Calculated properties

1. Ti2NiZn2 (space group No. 129): DFT (r2SCAN) (remark: metallic, and in good metals electrons carry most of the heat) ratio of bulk modulus to shear modulus 2.15, speed of sound (longitudinal) 5.59 km/s, transverse elastic wave velocity v_t 2.99 km/s, average sound velocity 3.34 km/s, Debye temperature 411 K, minimum lattice contribution to the thermal conductivity 1.1 W/(m·K)
2. cubic sodium tantalate: hybrid DFT (HSE06) calculated direct band gap 4.55 eV, calculated E_gap with SO coupling 3.63 eV, calculated direct band gap with SOC 4.31 eV [expt.: NaTaO3 (orthorhombic perovskite, Pnma): band gap = 4.0 eV; NaTaO3 (perovskite): band gap = 4.0 eV (approximate value)]
3. GdCuO2 (space group No. 194), under an applied pressure of 1.5 GPa: PET-OMat-S (machine-learned potential) (remark: without LO-TO splitting) highest-frequency Γ mode without LO–TO splitting 709 cm-1
4. KNbS2 (space group No. 194), 300 K: DFT (r2SCAN) median group velocity of heat-carrying phonons along the direction of lowest thermal conductivity 1.9 km/s, κ-weighted median phonon lifetime for transport along the least conductive direction 15 ps
5. Mg2TaVO6 (space group No. 11): r2SCAN+U spacing between the uppermost valence band and the next one of like spin 0.00 eV
6. Mn4Ru8SbAs3 (space group No. 221), uniaxial strain ε = -0.75% along [001]: BEEF-vdW net magnetic moment μ 1.0 μ_B/atom
7. ordered InAs0.25P0.75 (space group No. 215), substitutional C on the P site, in the growth environment that most promotes this defect: r2SCAN+rVV10 with HSE06 band edges formation energy (E_F = E_g/2) 2.43 eV
8. CaFeSbO5 (space group No. 15): hybrid DFT (HSE06) maximum absolute site-projected moment within Fe spheres 3.81 μB, maximum absolute site-projected moment within O spheres 0.14 μB
9. AlVSbO6 (space group No. 102): r2SCAN+U V/N 10 Å³ per atom
10. Gd2Si2O7 (gadolinium pyrosilicate) (space group No. 62), 600 K: DFT (r2SCAN) cubic-to-harmonic force ratio in percent at classical thermal displacements 20, four-phonon percentage of the total scattering rate of heat-carrying phonons 9, coherences' conductivity κ_C as a percentage of total lattice thermal conductivity 20
11. WMoSe2S2 (space group No. 187), (10-14)-oriented surface: r2SCAN+rVV10 (remark: may be polar) surface formation energy 1.2 J/m^2
12. SrMnGaP (space group No. 129): r2SCAN+rVV10 product of resistivity and electron mean free path along the least favourable axis 189 ×10⁻¹⁶ Ω m²